Computed values

C₆H₄Br₂O₂S in Pc by PET-MAD-S 1.6+D3(BJ) (machine-learned potential) => cell volume (Z = 2) 410.7 Å³, volume per atom 13.69 Å³
NbO in Pm3̄m by LDA => volume of the unit cell (6 atoms) 72.39 Å³, volume per atom 12.06 Å³